Q: What does r²SCAN+D3(BJ) give for HfW₃Se₇Te [P3m1, No. 156]?
A: The conventional cell volume is 265.3 Å³ and the number of formula units Z is 1.

Q: What does r2SCAN meta-GGA give for Pt₂Cu₂Zn [R3̄m, No. 166]?
A: The cell volume (hexagonal axes) is 204.1 Å³ and the number of formula units Z is 3.